Calculated properties

* Co3Ni2Cu2 (C2/m): r2SCAN unit cell volume 152.7 Å³, number of atoms in the cell 14
* Tl2V3BiO8 (C2/m): PBE+U unit cell volume (28 atoms) 403.8 Å³
* ZrTi3O8 (C222): rigid-ion Morse (force field) unit cell volume 291.5 Å³, number of formula units Z 2
* Ti3CrN4 (C2/m): SevenNet-0 (machine-learned potential) unit cell volume 150.1 Å³, number of formula units Z 2